DFT results

With r2SCAN, we obtain for YCuAl (space group P6̄2m) a volume of the unit cell (9 atoms) of 171.2 Å³ and a volume per atom of 19.02 Å³.

Calculations on potassium strontium phosphate (KSrPO₄) (space group Pnma) with r2SCAN yield a volume of the unit cell (28 atoms) of 392.6 Å³.

With PBE+D3(BJ), we obtain for AlB3N3As (space group Pmm2) a unit cell volume (Z = 1) of 93.36 Å³ and a volume per atom of 11.67 Å³.

With rev-vdW-DF2, we obtain for YPS (space group Pnma) a cell volume of 233.8 Å³ and a number of atoms in the cell of 12.

With r²SCAN+D3(BJ), we obtain for HfZrTiTeS₅ (space group P1) a volume of the conventional unit cell (9 atoms) of 210.0 Å³.

Calculations on TaPt6Sb (space group P4/mmm) with HSE06 yield a conventional cell volume (Z = 1) of 128.7 Å³.

Calculations on TiAs₂O₆H₂ (space group P3̄) with HSE06+D3(BJ) yield a unit cell volume (Z = 1) of 128.6 Å³.

With PBEsol, we obtain for In₅AlAs₄Sb₂ (space group P3m1) a cell volume (Z = 1) of 351.7 Å³.

Calculations on sodium orthoborate (Na₃BO₃) (space group Cmcm) with r2SCAN yield a cell volume V of 328.2 Å³ and a number of formula units Z of 4.

Calculations on Pb₃ZrTi₂O₉ (space group Pm) with PBE yield a unit-cell volume of 215.8 Å³ and a number of atoms in the cell of 15.

With r²SCAN+rVV10, we obtain for Y₆Th₂N₇ (space group Fm3̄m) a unit cell volume of 992.4 Å³, a number of formula units Z of 4 and a volume per atom of 16.54 Å³.

Calculations on Ge₅SiN₈ (space group R3̄m) with PBE yield a unit-cell volume (hexagonal axes) of 417.3 Å³, a number of formula units Z of 3 and a volume per atom of 9.936 Å³.

With PBEsol, we obtain for RhAsS (space group Pca21) a unit-cell volume of 191.0 Å³ and a number of formula units Z of 4.

With rVV10, we obtain for Mo2SSe3 (space group C2/m) a unit cell volume of 493.6 Å³ and a number of formula units Z of 4.

With LDA, we obtain for PbCu₂O₃ (space group Cmmm) a cell volume (Z = 2) of 156.7 Å³.

With r2SCAN, we obtain for B5AlN4As2 (space group R3) a volume of the unit cell (hexagonal axes) of 345.6 Å³ and a number of formula units Z of 3.

With CHGNet 0.3.0+D3(BJ) (machine-learned potential), we obtain for InTe (space group P-6m2) (remark: doubtful: it relaxed to a cell whose proportions differ from the given one's by over 8%) a unit cell volume of 279.8 Å³ and a number of formula units Z of 4.

With r²SCAN+U+rVV10, we obtain for Ca₃Fe₂O₅Cl₂ (space group I4/mmm) a cell volume V of 340.6 Å³, a number of atoms in the cell of 24 and a volume per atom of 14.19 Å³.

With PET-OMat-S (machine-learned potential), we obtain for Fe₂CoZn (space group P4/mmm) a unit cell volume (Z = 1) of 48.03 Å³ and a volume per atom of 12.01 Å³.

Calculations on AgCu5 (space group P4/mmm) with EAM (force field) yield a conventional cell volume (6 atoms) of 76.65 Å³.

Calculations on SrAuBi (space group P6₃mc) with PET-OMat-S (machine-learned potential) yield a unit cell volume of 181.0 Å³, a number of atoms in the cell of 6 and a volume per atom of 30.17 Å³.

Calculations on Sc6Ni7Al16 (space group Fm-3m) with r2SCAN yield a unit cell volume of 1743 Å³, a number of formula units Z of 4 and a volume per atom of 15.03 Å³.

Calculations on CsRbZnTe (space group F4̄3m) with PET-OMat-S (machine-learned potential) yield a volume of the conventional unit cell of 704.2 Å³ and a number of formula units Z of 4.

Calculations on ordered K₀.₅Rb₀.₅MnF₃ (space group Fm3̄m) with PBE (remark: not the ground state) yield a cell volume V of 625.1 Å³ and a number of atoms in the cell of 40.